Simulation summary

According to HSE06 + SOC, the junction between Al0.625Ga0.375As0.75Sb0.25 and GaAs0.1875Sb0.8125, coherently strained to (001)-oriented InP has an electron barrier from the first layer into the second of -0.153 eV, a hole barrier from the first layer into the second of -0.686 eV, a calculated first layer's gap of 1.469 eV and a calculated second layer's gap of 0.630 eV.
According to r2SCAN meta-GGA, Ti2Pd2GaAl in P-6m2, no. 187 has a field gradient Vzz (Ti) of -3.91 ×10²¹ V/m², a field gradient's asymmetry (Ti) of 0.02, a quadrupole coupling size (Ti) of 23.4 MHz, a highest NQR line (Ti) of 5.01 MHz, a field gradient Vzz (Ga) of 8.56 ×10²¹ V/m² and a field gradient's asymmetry (Ga) of 0.01.
At the r2SCAN+U+rVV10 level, C6H10BaNiO11 in Cc shows an energy above hull of 70 meV/atom and a density of 2.57 g/cm³.
According to r2SCAN meta-GGA, Ni5CuSb2 in I4/mmm has an interband ε2 (3 eV) of 9.8 and an interband ε2 (5 eV) of 8.6.
At the r2SCAN+rVV10 level, C5H6O4S3 in C2/c, no. 15 shows an elastic constant (C44) of 12.6 GPa, an elastic constant (C55) of 8.2 GPa, an elastic constant (C66) of 6.3 GPa, an elastic constant (C15) of 2.9 GPa, an elastic constant (C25) of -2.3 GPa and an elastic constant (C35) of 1.4 GPa.
At the r2SCAN meta-GGA level, Y5MgAg6 in Immm, no. 71 shows a resistivity times mean free path along worst axis of 20.1 ×10⁻¹⁶ Ω m².
At the r2SCAN+rVV10 level, Ba3Ca2As4 in C2/m, no. 12 shows a mean Bader charge (Ba) of 1.31 e, a mean Bader charge (Ca) of 1.35 e and a mean Bader charge (As) of -1.66 e.
At the r2SCAN+rVV10 level, TlBi2CuS4 in Cmcm, no. 63 shows an energy above hull of 14 meV/atom, a cohesive energy of 3.41 eV/atom, a density of 7.02 g/cm³ and a formation energy with spin-orbit coupling of -0.323 eV/atom.
At the r2SCAN+rVV10 level, Hg3ZnS4 in P-43m, no. 215 shows an elastic constant (C11) of 79.1 GPa, an elastic constant (C12) of 59.9 GPa and an elastic constant (C44) of 24.5 GPa.
According to r2SCAN shifted to the HSE06 gap, Rb2Cu2CrS4 in P42/mcm has a refractive index at 589 nm (across c) of 2.59 and a refractive index at 589 nm (along c) of 2.01.
According to r2SCAN meta-GGA, Y2Ru2Ge2C in C2/m, no. 12 has an elastic constant (C46) of 0.9 GPa.
According to r2SCAN meta-GGA, Mn2TaAl in Fm-3m, no. 225 has a plasma frequency of 3.91 eV, a rms Fermi velocity of 3.97 ×10⁵ m/s, a resistivity times mean free path of 13.4 ×10⁻¹⁶ Ω m² and a spin polarisation of current of 37 %.
At the r2SCAN meta-GGA level, Rh2Ir7Pt in P-1, no. 2 shows a permittivity at 633 nm (ε1) of -26 and a permittivity at 633 nm (ε2) of 36.
According to r2SCAN+rVV10 shifted to the HSE06 gap, Rb2SnI2Cl2 in I4/mmm, no. 139 has a calculated onset above band gap of 0.00 eV, an onset of direct absorption at 10 per μm of 2.89 eV, a direct absorption at 589 nm of 8.8 per μm and an efficiency of an ideal solar cell 0.5 μm thick by direct absorption of 24.8 %.
According to HSE06 hybrid DFT, LiTl3Pa2Te6 in C2/m has a calculated least direct gap of 1.83 eV.
According to r2SCAN meta-GGA, SrYMg2 in P4/mmm, no. 123 has a colour CIELAB (L*) of 74, a colour CIELAB (a*) of 6, a colour CIELAB (b*) of -3 and a colour CIELAB (C*) of 7.
At the r2SCAN+rVV10 with HSE06 band edges level, a F_{Se} center in 3R-GaSe (3a position with (x, y, z) = (0, 0, 0.29)) shows a transition level above valence band (+1/0) of 0.74 eV, a transition level below conduction band (+1/0) of 1.10 eV, a transition level above valence band (0/-1) of 0.81 eV and a transition level below conduction band (0/-1) of 1.03 eV.
At the r2SCAN meta-GGA level, Ba4TiTa3O12 in Im-3m shows a volume of 13.6 Å³/atom.
At the r2SCAN meta-GGA level, Ba3Ag2Au4 in C2/m shows an interband ε2 (3 eV) of 5.1 and an interband ε2 (5 eV) of 4.8.
According to r2SCAN+rVV10, Sr2MgBi2 in Cmc2_1, no. 36 has a vibrational free energy (50 K) of 19 meV/atom, a vibrational free energy (100 K) of 11 meV/atom, a vibrational free energy (200 K) of -19 meV/atom, a vibrational free energy (298 K) of -61 meV/atom, a vibrational free energy (600 K) of -233 meV/atom and a vibrational free energy (1000 K) of -520 meV/atom.
At the r2SCAN+rVV10 level, Os(0001) on top of ScAlO3(100) shows a shortest distance across of 2.11 Å and an interface dipole of 1.45 eV.
At the r2SCAN meta-GGA level, Rh2O3(II)-type Al2O3(001) surface (terminated by a half-occupied layer of O over O and Al, from the bulk band edges) shows a surface ionization energy of 8.45 eV.
At the a learned potential, on a structure that the potential relaxed and DFT didn't level, LuScAl in P4mm shows a volume by a learned potential, on a structure that it relaxed and DFT didn't of 22.39 Å³ per atom, a formation energy by a learned potential, on a structure that it relaxed and DFT didn't of -0.295 eV per atom and an energy above rivals by a learned potential, on a structure that it relaxed and DFT didn't of 47 meV per atom.
According to r2SCAN+U, Ca2FeTaO6 in P2_1/m, no. 11 has an elastic constant (C11) of 275 GPa, an elastic constant (C12) of 104 GPa, an elastic constant (C13) of 119 GPa, an elastic constant (C22) of 329 GPa, an elastic constant (C23) of 110 GPa and an elastic constant (C33) of 292 GPa.
At the r2SCAN+U level, Ca2MnPtO6 in C2/m, no. 12 shows a Neel temperature of 69 K, a mean field temperature of 91 K, a Curie Weiss temperature of 88 K, a magnon bandwidth of 31 meV, a fastest magnon speed of 1.5 km/s and a slowest magnon speed of 1.2 km/s.
According to r2SCAN meta-GGA, BaMg2Si2O7 in C2/c, no. 15 (under uniaxial strain of -2% in the [100] direction) (remark: doubtful) has a hole mass (harmonic mean over directions) of 5.516 m_e.
At the PET-OMat-S (machine-learned potential) level, PdAg2Cu3Sn6 in P3m1 shows a lowest optical phonon at the zone centre (negative if imaginary) of 34.50 cm⁻¹.
According to r2SCAN meta-GGA, W3S8O in Cmmm (at 6 GPa) has a volume of 24.7 Å³/atom.
According to r2SCAN+rVV10 shifted to the HSE06 gap, Ba2ZnBiSb in Cmc2_1, no. 36 has a refractive index at 589 nm (along a) of 4.35, a refractive index at 589 nm (along b) of 4.11 and a refractive index at 589 nm (along c) of 4.38.
At the r2SCAN+rVV10 and r2SCAN level, CuGa3As2Te2 in P-4m2, no. 115 shows an electron Frohlich coupling of 0.051, an electron polaron binding of 1.5 meV, an electron polaron mass of 0.051 m_e, a hole Frohlich coupling of 0.129, a hole polaron binding of 3.9 meV and a hole polaron mass of 0.32 m_e.
According to r2SCAN meta-GGA, Co5InGa4 in P4/mmm, no. 123 has a shear modulus of 88.4 GPa, a Young's modulus of 224 GPa, a Poisson ratio of 0.26, a density of 9.23 g/cm³, a hydrostatic bulk modulus of 158 GPa and a universal anisotropy index of 0.27.
At the HSE06 + SOC level, electrons in Ba2Y2O5 in P4/mmm shows a Seebeck coefficient at 300 K (doping 1e+18 per cm³) of -453 μV/K, a Seebeck coefficient at 300 K (doping 1e+19 per cm³) of -259 μV/K, a Seebeck coefficient at 300 K (doping 1e+20 per cm³) of -96 μV/K and a Seebeck coefficient at 300 K (doping 1e+21 per cm³) of -27 μV/K.